compound, symmetry, case, theory, remark, result, experiment
CaInGe, "P3m1, trigonal", -, DFT (PBEsol), -, lowest optical phonon frequency at Γ (imaginary shown as negative) 111.0 cm-1, -
HfV4Mo3, P4/mmm, -, DFT (PBEsol), -, lowest optical phonon frequency at Γ (imaginary shown as negative) 108.2 cm-1; phonon-limited in-plane resistivity ρab at 300 K 25.07 μΩ·cm; phonon-limited resistivity along the c axis at 300 K 26.41 μΩ·cm; electron-phonon coupling parameter 1.033; electron mean free path (EMFP) at 300 K 2.634 nm, -
Mg3AsBr3, Pm, -, PET-OMAD-S+D3(BJ) (machine-learned potential), doubtful: it relaxed to a cell whose proportions differ from the given one's by over 8%, lowest optical phonon frequency at Γ (imaginary shown as negative) 34.12 cm-1, -
Ag2TiCrS4, "P2/m, monoclinic", constrained to the Na2TiCrS4 lattice, DFT (r2SCAN), -, lowest optical phonon frequency at Γ (imaginary shown as negative) 13.38 cm-1, -
ZrPt2S2Se4, "P3m1, trigonal", strained +3% in shear between [11-20] and [1-100], rVV10, -, lowest optical phonon frequency at Γ (imaginary shown as negative) 24.67 cm-1, -
TiAgB, Cmcm, +2.4% biaxial strain in the (100) plane, DFT (PBEsol), -, lowest optical phonon frequency at Γ (imaginary shown as negative) 141.9 cm-1, -
PdCo3SiGe3, "Cm, monoclinic", -, DFT (PBEsol), -, lowest optical phonon frequency at Γ (imaginary shown as negative) 82.14 cm-1, -
Y2ZnIn, "P4/mmm, tetragonal", uniaxial strain ε = -2.4% along [001], DFT (PBEsol), -, lowest optical phonon frequency at Γ (imaginary shown as negative) 105.7 cm-1, -
Mg3MoAs4, Pmn21, -, DFT (r2SCAN), -, lowest optical phonon frequency at Γ (imaginary shown as negative) 41.39 cm-1, -
TaWNiAl, "F-43m, cubic", -, PET-OMat-S (machine-learned potential), -, lowest optical phonon frequency at Γ (imaginary shown as negative) 150.1 cm-1, -
MnNi3Ga2, "P-3m1, trigonal", -, DFT (PBEsol), -, lowest optical phonon frequency at Γ (imaginary shown as negative) 97.45 cm-1, -
Pb2CaAsBr2Cl, "P4/mmm, tetragonal", constrained to the Pb2CaSbBr2Cl lattice, DFT (r2SCAN), -, lowest optical phonon frequency at Γ (imaginary shown as negative) -94.52 cm-1, -
BaSrBi2O2S3, Cm, -, DFT (PBEsol), -, lowest optical phonon frequency at Γ (imaginary shown as negative) 51.96 cm-1; average high-frequency dielectric constant 7.977; mean long-wavelength refractive index 2.824, -
Ta3AlC2, P63/mmc, at 16 GPa, DFT (PBEsol), -, lowest optical phonon frequency at Γ (imaginary shown as negative) 55.60 cm-1, -
VHfTaC3, "P-3m1, trigonal", -, DFT (PBEsol), -, lowest optical phonon frequency at Γ (imaginary shown as negative) 77.68 cm-1, -
Sr2CoO3, "Immm, orthorhombic", -, rigid-ion Morse (force field), doubtful: it relaxed to a cell whose proportions differ from the given one's by over 8%, lowest optical phonon frequency at Γ (imaginary shown as negative) 59.05 cm-1, -
Ta2NbRu, "P4/mmm, tetragonal", (100)-plane biaxial strain: -0.75%, DFT (PBEsol), -, lowest optical phonon frequency at Γ (imaginary shown as negative) 123.4 cm-1, -
Ti3SnC, "Pm-3m, cubic", -, PET-OMat-S (machine-learned potential), -, lowest optical phonon frequency at Γ (imaginary shown as negative) 161.9 cm-1, -
ordered WSe0.5STe0.5, "Cm, monoclinic", "+1% [001] uniaxial strain, lateral dimensions fixed", rVV10, -, lowest optical phonon frequency at Γ (imaginary shown as negative) 19.40 cm-1, -
WPt2Ge3, "Pmc2_1, orthorhombic", -, PET-OMAD-S (machine-learned potential), -, lowest optical phonon frequency at Γ (imaginary shown as negative) 63.32 cm-1, -
As2O3, P31c, at 10 GPa, DFT (PBEsol), -, lowest optical phonon frequency at Γ (imaginary shown as negative) 92.47 cm-1; average high-frequency dielectric constant 6.505; mean long-wavelength refractive index 2.550, "As2O3 (isotropic, octahedral form, Fd-3m) at ambient pressure: refractive index 1.755 (at 589 nm, made by sublimation)"
ordered PbSe0.5Te0.5, "Pmm2, orthorhombic", uniaxial strain ε = +2.4% along [010], GFN1-xTB (tight binding), -, lowest optical phonon frequency at Γ (imaginary shown as negative) -80.07 cm-1, -
ordered Sn0.5Ge0.5, "P3m1, trigonal", (11-20)-plane biaxial strain: -0.75%, DFT (PBEsol), -, lowest optical phonon frequency at Γ (imaginary shown as negative) 32.61 cm-1, -
ordered WGe0.5Si1.5, "Cm, monoclinic", -, MACE-MPA-0 (machine-learned potential), -, lowest optical phonon frequency at Γ (imaginary shown as negative) 124.5 cm-1, -
RbSnAs, "R3m, rhombohedral", -, DFT (r2SCAN), -, lowest optical phonon frequency at Γ (imaginary shown as negative) 61.62 cm-1; lattice thermal conductivity (κxx + κyy + κzz)/3 at 300 K 3.196 W/mK; lattice thermal conductivity perpendicular to the c axis at 300 K 3.685 W/mK; c-axis κ_lat at 300 K 2.217 W/mK; orientation-averaged phonon thermal conductivity at 300 K for isotopically pure material 3.260 W/mK, -
Ga2PAs, Pmn21, -, DFT (PBEsol), -, lowest optical phonon frequency at Γ (imaginary shown as negative) 71.46 cm-1; lattice thermal conductivity (κxx + κyy + κzz)/3 at 300 K 33.38 W/mK; orientation-averaged phonon thermal conductivity at 300 K for isotopically pure material 34.15 W/mK, "GaP0.5As0.5 (alloy, F-43m): thermal conductivity 0.14 W/(cm K) (polycrystal, 273 K, Te-, Se- or Si-doped, n = 2-4e18 cm-3)"
BaCu2As2, "P4/nmm, tetragonal", strained +1.2% in shear between [001] and [100], DFT (PBEsol), -, lowest optical phonon frequency at Γ (imaginary shown as negative) 52.44 cm-1, -
BaCaZn, "P4/nmm, tetragonal", -, DFT (PBEsol), -, lowest optical phonon frequency at Γ (imaginary shown as negative) 33.19 cm-1; phonon-limited in-plane resistivity ρab at 300 K 39.43 μΩ·cm; phonon-limited resistivity along the c axis at 300 K 74.69 μΩ·cm; electron-phonon coupling parameter 0.488; electron mean free path (EMFP) at 300 K 4.361 nm, -
ZrNi3Ge2Si2, "Pm, monoclinic", -, hybrid DFT (HSE06), -, lowest optical phonon frequency at Γ (imaginary shown as negative) 73.39 cm-1, -
CsSbBr6, "R-3, rhombohedral", constrained to the CsSbCl6 lattice, DFT (PBEsol), -, lowest optical phonon frequency at Γ (imaginary shown as negative) 47.28 cm-1, -
rutile SnO2, P42/mnm, "-3.6% biaxial strain in the (100) plane, other dimensions held", DFT (r2SCAN), -, lowest optical phonon frequency at Γ (imaginary shown as negative) 120.5 cm-1, -
RuAl2, "I4/mmm, tetragonal", uniaxial strain ε = +1.5% along [001], PET-OMAD-S (machine-learned potential), -, lowest optical phonon frequency at Γ (imaginary shown as negative) 228.8 cm-1, -